DFT results

crystal; symmetry; method; remark; result; observed
CsCl-type AuEr; -; DFT-r2SCAN; 4f levels left out; "distance to the convex hull 32 meV/atom; density of states at the Fermi energy 0.46 per eV per atom; bare electronic specific heat coefficient γ 2.16 mJ/(mol K²); crystal density 13.67 g/cm3; ΔH_f (incl. SOC) -0.971 eV per atom"; -
AlNbPd; Cmcm, No. 63; DFT-r2SCAN; -; "distance to the convex hull 52 meV/atom; atomization energy per atom 5.28 eV per atom; density of states at the Fermi energy 0.55 per eV per atom; bare electronic specific heat coefficient γ 3.93 mJ/(mol K²); crystal density 8.05 g/cm3"; -
RhSc₈; I4/mmm, No. 139; DFT-r2SCAN; -; "distance to the convex hull 120 meV/atom; atomization energy per atom 4.32 eV per atom; density of states at the Fermi energy 1.01 per eV per atom; bare electronic specific heat coefficient γ 21.51 mJ/(mol K²); crystal density 3.72 g/cm3"; -
Co₂Mg; P6₃/mmc, No. 194; DFT-r2SCAN; -; "distance to the convex hull 18 meV/atom; atomization energy per atom 3.70 eV per atom; density of states at the Fermi energy 0.61 per eV per atom; bare electronic specific heat coefficient γ 4.29 mJ/(mol K²); crystal density 5.96 g/cm3"; -
Ca₂Ga₃Si; Pmm2, No. 25; DFT-r2SCAN; -; "distance to the convex hull 1 meV/atom; atomization energy per atom 3.47 eV per atom; density of states at the Fermi energy 0.25 per eV per atom; bare electronic specific heat coefficient γ 3.54 mJ/(mol K²); crystal density 3.96 g/cm3"; -
BiCa₄Pt; C2/c, No. 15; DFT-r2SCAN; -; "distance to the convex hull 104 meV/atom; atomization energy per atom 3.50 eV per atom; density of states at the Fermi energy 0.60 per eV per atom; bare electronic specific heat coefficient γ 8.52 mJ/(mol K²); crystal density 4.91 g/cm3; ΔH_f (incl. SOC) -0.764 eV per atom"; -
Mg₃Pd₄Sn₂; P3̄m1, No. 164; DFT-r2SCAN; -; "distance to the convex hull 48 meV/atom; atomization energy per atom 3.73 eV per atom; density of states at the Fermi energy 0.29 per eV per atom; bare electronic specific heat coefficient γ 6.12 mJ/(mol K²); crystal density 7.95 g/cm3; ΔH_f (incl. SOC) -0.604 eV per atom"; -
Sc₃Y₅; Cmmm, No. 65; DFT-r2SCAN; -; "distance to the convex hull 86 meV/atom; atomization energy per atom 4.00 eV per atom; density of states at the Fermi energy 1.31 per eV per atom; bare electronic specific heat coefficient γ 24.64 mJ/(mol K²); crystal density 3.92 g/cm3"; -
Ga₂Sn₂Zn; P4/mbm, No. 127; DFT-r2SCAN; -; "distance to the convex hull 185 meV/atom; atomization energy per atom 2.55 eV per atom; density of states at the Fermi energy 0.41 per eV per atom; bare electronic specific heat coefficient γ 4.80 mJ/(mol K²); crystal density 6.50 g/cm3; ΔH_f (incl. SOC) 0.186 eV per atom"; -
Y6As3PSe2; C2/m; DFT-r2SCAN; -; "distance to the convex hull 9 meV/atom; atomization energy per atom 5.44 eV per atom; density of states at the Fermi energy 0.27 per eV per atom; bare electronic specific heat coefficient γ 7.6 mJ/(mol K²); crystal density 5.43 g/cm3"; -
Ta3Ge; P42/n; DFT-r2SCAN; -; "distance to the convex hull 0.0 meV/atom; atomization energy per atom 7.27 eV per atom; density of states at the Fermi energy 0.47 per eV per atom; bare electronic specific heat coefficient γ 4.44 mJ/(mol K²); crystal density 14.81 g/cm3; ΔH_f (incl. SOC) -0.341 eV per atom"; Ta3Ge (Fe3P type, I-4): density = 14.83 g/cm³ (X-ray density, X-ray powder diffraction)
Ag₃Ca₃Ga₈; Immm, No. 71; DFT-r2SCAN; -; "distance to the convex hull 0.0 meV/atom; atomization energy per atom 3.11 eV per atom; density of states at the Fermi energy 0.26 per eV per atom; bare electronic specific heat coefficient γ 8.5 mJ/(mol K²); crystal density 6.14 g/cm3"; -